Pt2ZnAl2Si [#122] by DFT-r2SCAN → E_form -0.75 eV per atom
La3CoAlS7 [P63] by DFT-r2SCAN → E_form -1.94 eV per atom
Fe5B6 [#65] by DFT-r2SCAN → E_form -0.19 eV per atom
half-Heusler MgAuSn by DFT-HSE06 (remark: doubtful: it includes the strain energy of another functional's geometry) → E_form -0.45 eV per atom
Zr4Ta3TiGe4 [#121] by DFT-r2SCAN → E_form -0.73 eV per atom
MgK2SiSe4 [#121] by PET-OMat-S (machine-learned potential) → E_form -0.90 eV per atom
Pd5Ag4 [I4/mmm] by DFT-r2SCAN → E_form -0.06 eV per atom
BaSrAl4 [#44] by DFT-HSE06 (remark: doubtful: it includes the strain energy of another functional's geometry) → E_form -0.29 eV per atom
RbPbFeBr5 [C2/c] by r²SCAN+U+rVV10 → E_form -1.16 eV per atom
Zr4GaGe [#97] by DFT-r2SCAN → E_form -0.68 eV per atom
Ag4SiGeS2Te4 [#8], 2 + 2 superlattice by DFT-r2SCAN → E_form -0.16 eV per atom
monoclinic CdTeO3 by DFT-r2SCAN → E_form -1.24 eV per atom; vs observed: CdTeO3 (phase not stated): formation enthalpy -645.6 kJ/mol (crystalline)
Y2ZnInAl [P21/m] by DFT-r2SCAN → E_form -0.48 eV per atom
La2AuGe3 [Imm2] by DFT-r2SCAN → E_form -0.88 eV per atom
LaTa5N4 [#119] by DFT-r2SCAN → E_form -1.07 eV per atom
sulvanite Cu3NbS4 [P-43m] by r²SCAN0 → E_form -0.82 eV per atom
CsSrInI6 [#149] by r²SCAN+D3(BJ) → E_form -1.54 eV per atom
LaRhAs [#109] by DFT-HSE06 → E_form -1.38 eV per atom
Ba2CaRuO6 [#87] by DFT-PBEsol (remark: not the ground state) → E_form -2.29 eV per atom
Ba12Al14O33 [#1] by DFT-r2SCAN → E_form -3.21 eV per atom
Y4Cu4Se3STe4 [Pm] by DFT-r2SCAN → E_form -1.23 eV per atom
Th2U2Hf5P10 [P-1] by DFT-r2SCAN → E_form -1.40 eV per atom
Sc4Zn3AgSn4 [#44] by N12 → E_form -0.50 eV per atom
RbYCoCl6 [#5] by r²SCAN+U+rVV10 → E_form -2.01 eV per atom